First-principles data

Rb2PtBr2F4 in I4/mmm
functional: r²SCAN
formation energy from the elements: -1.95 eV atom⁻¹

Na3AsS3 in P213
functional: r²SCAN
specific heat at constant volume at 298 K: 0.679 J/g·K

triclinic C10H8ClMnN3O2 in P-1, #2
functional: r2SCAN+rVV10
mean Mn spin magnetic moment including the spin polarization it induces: 5 μ_B

Hf6Ni8Be15 in Fm-3m, (331) surface, no spin
functional: GGA-PBEsol
E_surf: 2.68 J/m2